When orthorhombic Bi2CaTe4 (space group Pnma, orthorhombic) is calculated with r²SCAN+rVV10, the total magnetic moment is 0.00 μB/formula unit.
We ran r²SCAN+rVV10 on tetragonal silicon ditelluride (space group I-42d, tetragonal) and found that its total magnetic moment per formula unit is 0.00 μB.
When Cr2S2Cl (space group Pnma) is calculated with r²SCAN+rVV10, the magnetic moment is 7.0 μB per formula unit.
When orthorhombic Ca2MnO3 (space group Immm, orthorhombic) is calculated with DFT-HSE06, the magnetic moment per formula unit is 0.00 μB.
When calcite-type titanium borate is calculated with DFT-r2SCAN, the magnetic moment is 1.0 μB per formula unit.
We ran HISS on trigonal Al4Fe7Ga (space group P-3m1, trigonal) and found that its net magnetic moment per formula unit is 18.03 μB.
We ran DFT-r2SCAN on cubic NiSiV6 (space group Pm-3, cubic) and found that its magnetic moment per formula unit is 2.8 μB.
We ran DFT-r2SCAN on YTh3C4 (space group R-3m) and found that its magnetic moment per formula unit is 0.00 μB.